According to EAM (force field), Pt2Pd3 in Immm has a unit cell volume (Z = 2) of 146.8 Å³.
At the rVV10 level, tetragonal CaTi2Pt2 in I4/mmm, #139 shows a unit cell volume of 207.7 Å³, a number of atoms in the cell of 10 and a volume per atom of 20.77 Å³.
According to LDA, tetragonal GaAlSb2 in P-4m2, #115 has a unit cell volume of 113.6 Å³ and a number of formula units Z of 1.
At the PBEsol level, monoclinic Zr2TiS4 in C2/m, #12 shows a unit cell volume (14 atoms) of 255.8 Å³.